First-principles data

Ga$_{2}$S$_{3}$(010) [Cc] on a CuInO$_{2}$(11$\bar{2}$0) [R$\bar{3}$m] substrate by r²SCAN+rVV10 → shortest interatomic distance across the interface 1.90 Å
Ta$_{2}$C(0001) [P$\bar{3}$m1] on an ErAuSn(110) [F$\bar{4}$3m] substrate by r²SCAN+rVV10 → shortest interatomic distance across the interface 2.79 Å, interface dipole (ID) 1.04 eV
Cs(100) [Im$\bar{3}$m] on a SrS(100) [Fm$\bar{3}$m] substrate by r²SCAN+rVV10 → shortest interatomic distance across the interface 3.56 Å, interface dipole (ID) 0.171 eV
Pm-3m MgAg(100) on Pnma BaSi2O5(100), fit 2 by r²SCAN+rVV10 → shortest interatomic distance across the interface 2.23 Å, interface dipole (ID) 2.03 eV